DFT results

When NdNi₄Cd (F4̄3m) is calculated with PBEsol+DMFT, the electronic heat capacity coefficient γ is 15.636 mJ/(mol K²).
When Y4Ru3Cu (P4/mmm) is calculated with r2SCAN, the energy above hull is 0.0 meV/atom, the cohesive energy is 5.24 eV/atom, the states at Fermi level is 0.42 per eV per atom, the unenhanced Sommerfeld coefficient is 7.92 mJ/(mol K²) and the density is 7.58 g/cm³.
We ran r2SCAN on VMoRhPt (Pmmm) and found that its energy above hull is 31 meV/atom, its cohesive energy is 5.76 eV/atom, its states at Fermi level is 0.52 per eV per atom, its unenhanced Sommerfeld coefficient is 4.92 mJ/(mol K²), its density is 12.97 g/cm³ and its formation energy with spin-orbit coupling is -0.405 eV/atom.
When Ag₂Ga with 2/9 of the Ga sublattice occupied by Sn is calculated with r2SCAN, the volume change on forming from the elements is -5.84 %, the heat of formation is 0.0108 eV/atom and the energy above competing phases is 0.022 eV/atom.
When CuGaTeSe (Cc) is calculated with r²SCAN+rVV10, the vibrational entropy (50 K) is 21.6 J/(mol K), the vibrational entropy (100 K) is 58.0 J/(mol K), the vibrational entropy (200 K) is 114.4 J/(mol K), the vibrational entropy (298 K) is 151.2 J/(mol K), the vibrational entropy (600 K) is 219.2 J/(mol K) and the vibrational entropy (1000 K) is 270.0 J/(mol K).
We ran r2SCAN on NiPd6Sb2 (R-3m) and found that its energy above hull is 107 meV/atom, its cohesive energy is 4.09 eV/atom, its states at Fermi level is 0.58 per eV per atom, its unenhanced Sommerfeld coefficient is 12.42 mJ/(mol K²), its density is 10.57 g/cm³ and its formation energy with spin-orbit coupling is -0.265 eV/atom.
When La₃CuO (Pnma) is calculated with r2SCAN, the energy above hull is 12 meV/atom, the cohesive energy is 4.99 eV/atom, the states at Fermi level is 0.63 per eV per atom, the unenhanced Sommerfeld coefficient is 7.40 mJ/(mol K²) and the density is 6.74 g/cm³.
We ran r2SCAN on RhPdSb (P4/nmm) and found that its energy above hull is 0.0 meV/atom, its cohesive energy is 4.49 eV/atom, its states at Fermi level is 0.16 per eV per atom, its unenhanced Sommerfeld coefficient is 1.14 mJ/(mol K²), its density is 10.43 g/cm³ and its formation energy with spin-orbit coupling is -0.452 eV/atom.
We ran r2SCAN on NiZn₂Al₆ (P6̄2m) and found that its energy above hull is 52 meV/atom, its cohesive energy is 3.37 eV/atom, its states at Fermi level is 0.25 per eV per atom, its unenhanced Sommerfeld coefficient is 5.40 mJ/(mol K²) and its density is 4.32 g/cm³.
When La₃Cu₂Ag₄ (C2/m) is calculated with r2SCAN, the energy above hull is 25 meV/atom, the cohesive energy is 3.69 eV/atom, the states at Fermi level is 0.66 per eV per atom, the unenhanced Sommerfeld coefficient is 14.04 mJ/(mol K²) and the density is 7.65 g/cm³.
When FeIr₂Co (P4/mmm) is calculated with PBEsol+DMFT, the electronic heat capacity coefficient γ is 33.664 mJ/(mol K²).
We ran r2SCAN on tetragonal palladium(II) oxide (PdO) and found that its isochoric heat capacity (50 K) is 6.4 J/(mol K), its isochoric heat capacity (100 K) is 16.6 J/(mol K), its isochoric heat capacity (200 K) is 30.2 J/(mol K), its isochoric heat capacity (298 K) is 38.2 J/(mol K), its isochoric heat capacity (600 K) is 46.4 J/(mol K) and its isochoric heat capacity (1000 K) is 48.6 J/(mol K). In the lab, PdO (P42/mmc) shows a heat capacity of 31.51 J/(mol K) (298.15 K).
We ran r2SCAN on Y₂MgRh₃Ge₄ (P4̄m2) and found that its energy above hull is 77 meV/atom, its cohesive energy is 4.97 eV/atom, its states at Fermi level is 0.51 per eV per atom, its unenhanced Sommerfeld coefficient is 12.0 mJ/(mol K²) and its density is 7.31 g/cm³.
We ran r2SCAN on Y₆Mg₂₃Cu (Fm3̄m) and found that its energy above hull is 7 meV/atom, its cohesive energy is 2.35 eV/atom, its states at Fermi level is 0.75 per eV per atom, its unenhanced Sommerfeld coefficient is 53.1 mJ/(mol K²) and its density is 2.63 g/cm³.
We ran r2SCAN on BiCu₆S₆ (Cm) and found that its energy above hull is 56 meV/atom, its cohesive energy is 3.58 eV/atom, its states at Fermi level is 0.58 per eV per atom, its unenhanced Sommerfeld coefficient is 17.9 mJ/(mol K²), its density is 5.41 g/cm³ and its formation energy with spin-orbit coupling is -0.222 eV/atom.
When Cr3N2 (I4/mmm) is calculated with r2SCAN, the energy above hull is 83 meV/atom, the cohesive energy is 4.61 eV/atom, the states at Fermi level is 0.10 per eV per atom, the unenhanced Sommerfeld coefficient is 1.25 mJ/(mol K²) and the density is 6.14 g/cm³.